[HSE06] tetragonal CdSnP2 (110)/cubic InP (110) heterostructure (remark: not checked against measurements): band offset VBM(film) − VBM(substrate) = 0.03 eV, band offset CBM(film) − CBM(substrate) = -0.15 eV
[r²SCAN] Mg5ZnAl2 (space group Cmcm): calculated band gap E_g = 0.00 eV
[vdW-DF-C09] AuInSn (space group Ima2, no. 46): minimum optical phonon frequency ω_min at the Γ point (imaginary modes negative) = 27.95 cm^-1
[r2SCAN+rVV10] C16H28N2O5 (space group P1, no. 1): C11 = 19.7 GPa, C12 = 8.6 GPa, C13 = 11.1 GPa, C22 = 24.6 GPa, C23 = 8.7 GPa, C33 = 28.5 GPa
[r²SCAN] Mn2Co4GaGe (space group R-3m, no. 166): number of electrons in occupied 3d states per Mn atom = 5.8, mean energy of the filled manganese 3d states measured from the Fermi level = -2.27 eV, number of electrons in occupied 3d states per Co atom = 8.0, mean energy of the filled cobalt 3d states measured from the Fermi level = -1.78 eV, number of electrons in occupied 4s states per Ga atom = 1.2, mean energy of the filled gallium 4s states measured from the Fermi level = -7.65 eV
[r²SCAN] TiSn2O4 (space group P42/mbc), (110) surface: E_vac − E_VBM = 4.95 eV
[r²SCAN] La3Cu2Sn2 (space group Immm, no. 71) (remark: metallic, and in good metals electrons carry most of the heat): B/G ratio = 2.38, speed of longitudinal sound waves = 3.76 km/s, shear-wave speed c_s = 1.95 km/s, mean sound speed = 2.18 km/s, characteristic Debye temperature Θ = 215 K, minimum lattice thermal conductivity κ_min = 0.47 W/mK
[r²SCAN] BaGaGeH (space group P3m1, no. 156): √⟨u_c²⟩ of H at 298 K = 0.146 angstrom, root-mean-square displacement of hydrogen perpendicular to the c axis at 298 K = 0.155 angstrom
[r²SCAN] YSc2N3 (space group P-3m1, no. 164), 600 K: lattice thermal conductivity (κ_l) along [100] = 7.7 W/mK, κ_ph ∥ b = 7.7 W/mK, κ_ph ∥ c = 7.1 W/mK
[r2SCAN+U shifted to the HSE06 gap] CaLa9Cr5Ti5O30 (space group P1, no. 1): RI (long-wavelength limit) = 2.31, high-frequency dielectric constant ε_∞ = 5.35, refractive index at 589 nm = 2.24, birefringence in the long-wavelength limit = 0.030, Δn(589 nm) = 0.811, direct absorption onset at α = 1 μm⁻¹ = 1.78 eV
[GGA-PBEsol] Cd6S5Se (space group P-3m1, no. 164): elastic stiffness c33 = 125.3 GPa, elastic stiffness c44 = 40.11 GPa, Poisson's ratio (Hill) = 0.307, polycrystalline longitudinal elastic wave velocity v_l = 4.548 km/s, transverse sound velocity v_t of the polycrystalline aggregate = 2.402 km/s, Debye temperature from elastic constants = 294.1 K
[WC] Ce2AgAuGe2 (space group P3m1): density of electronic states g(E) within roughly 0.2 eV on either side of the Fermi level = 3.412 states/eV per atom, near-E_F spin polarization = 88.80 %, maximum spin magnetic moment on a single atom = 0.736 μB
[r²SCAN] Zr4RhCu (space group P4/mmm, no. 123): average QTAIM charge of Zr = 0.81 e, average QTAIM charge of Rh = -1.70 e, average QTAIM charge of Cu = -1.20 e
[r2SCAN with spin–orbit coupling] BiScO4 (space group Cmmm, no. 65), conduction electrons (remark: The undoped crystal's own electrons and holes change the coefficient by 10 μV/K or more up to 10¹⁸ per cm³ at 900 K, and the second set's often at heavier doping and lower temperature too. Those values hang on the gap, and on giving electrons and holes the same relaxation time. r2SCAN usually makes a gap too narrow. HSE06 gives these bands a gap of 1.80 eV): maximum PF/τ at 300 K = 2.1 ×10¹⁰ W/(m K² s), maximum PF/τ at 600 K = 7.8 ×10¹⁰ W/(m K² s), maximum PF/τ at 900 K = 17 ×10¹⁰ W/(m K² s)
[r²SCAN] HfPdAg (space group Cmcm): dip position in the reflection spectrum = 740 nm, reflectance at the dip = 39 %
[r²SCAN] Cu7Ag (space group I4/mmm): interband part of Im ε(ω) at a photon energy of 0.5 eV = 9.2, interband part of Im ε(ω) at a photon energy of 0.75 eV = 2.4, interband part of Im ε(ω) at a photon energy of 1 eV = 0.95, interband part of Im ε(ω) at a photon energy of 1.25 eV = 0.47, interband part of Im ε(ω) at a photon energy of 1.5 eV = 0.31, interband part of Im ε(ω) at a photon energy of 2 eV = 7.0
[r2SCAN with independent particles and HSE06's gap, where absorption reaches 1 per μm] strontium gallate (space group P21/c, no. 14), gap: HSE06, wavelength: 589, thickness: 500: photon energy at which the absorption coefficient reaches 1 μm⁻¹ = 5.02 eV
[GW (G0W0 from PBE)] SnAsS3 (space group C2/m, no. 12): calculated minimum vertical band gap = 2.116 eV, median photon energy hν for optical transitions = 4.584 eV